First-principles data

* Zr2Ni2InBi (I-42d): DFT (r2SCAN) volume of the unit cell (24 atoms) 471.1 Å³
* YCd4O(BO3)3 (Cm): revTPSS volume of the unit cell (Z = 2) 431.3 Å³
* ScTeI (Pmmn): PET-MAD-S 1.6+D3(BJ) (machine-learned potential) volume of the unit cell (Z = 2) 200.5 Å³
* TiTaRu₂ (P4/mmm): AM05 volume of the unit cell 58.79 Å³, number of formula units Z 1
* OsSi2AsP3 (Cmc21): DFT (r2SCAN) volume of the unit cell (28 atoms) 475.7 Å³
* Hf₃Nb₂Cr₃N₈ (Pm): CHGNet 0.3.0 (machine-learned potential) volume of the unit cell (16 atoms) 166.4 Å³, volume per atom 10.40 Å³
* ScGaN2 (R-3m): DFT (PBEsol) volume of the unit cell (hexagonal axes) 123.6 Å³, number of atoms in the cell 12
* CsCaCeF6 (F-43m): r2SCAN+U volume of the unit cell 762.1 Å³, number of formula units Z 4
* In₂PAs (P4̄m2): GFN1-xTB (tight binding) volume of the unit cell 218.3 Å³, number of formula units Z 2, volume per atom 27.29 Å³
* Y₆P₃TeSe₂ (C2/m): DFT (r2SCAN) volume of the unit cell (24 atoms) 583.9 Å³
* HfNb3O8 (Immm): DFT (PBE) volume of the unit cell 292.5 Å³, number of atoms in the cell 24, volume per atom 12.19 Å³
* SnI₂·2H₂O (I4̄m2): rev-vdW-DF2 volume of the unit cell (18 atoms) 364.0 Å³, volume per atom 20.22 Å³
* Hf₄ZrS₆Se₄ (P3m1): HSE06+D3 volume of the unit cell 359.5 Å³, number of formula units Z 1, volume per atom 23.97 Å³
* CaLa2Cd3 (P4/mmm): DFT (PBEsol) volume of the unit cell (Z = 1) 169.6 Å³, volume per atom 28.26 Å³
* Cd₃BeS₃Se (R3m): DFT (PBEsol) volume of the unit cell (hexagonal axes, 24 atoms) 538.3 Å³
* Na₂BaAl₄Si₄ (I4/mmm): DFT (r2SCAN) volume of the unit cell (22 atoms) 477.8 Å³
* Ga3AlAs3Sb (Cm): DFT (PBEsol) volume of the unit cell 389.8 Å³, number of atoms in the cell 16, volume per atom 24.36 Å³
* Li₂AgIn (F4̄3m): DFT (r2SCAN) volume of the unit cell 279.0 Å³, number of atoms in the cell 16, volume per atom 17.44 Å³
* WRuGeSi₃ (P4mm): DFT (PBEsol) volume of the unit cell (Z = 1) 81.58 Å³
* Ag2PS3 (C2/m): r2SCANh volume of the unit cell (24 atoms) 523.4 Å³
* Cs2KRbCa4Sb4 (I4mm): DFT (PBEsol) volume of the unit cell 969.2 Å³, number of formula units Z 2, volume per atom 40.38 Å³
* Cd₂OS (Pmc2₁): hybrid DFT (HSE06) volume of the unit cell 163.0 Å³, number of atoms in the cell 8, volume per atom 20.37 Å³
* NbMnRu₂ (C2/m): DFT (PBEsol) volume of the unit cell 113.9 Å³, number of atoms in the cell 8
* ordered Ba₀.₅Sr₀.₅TiO₃ (P4/mmm): DFT (PBEsol) volume of the unit cell 122.4 Å³, number of atoms in the cell 10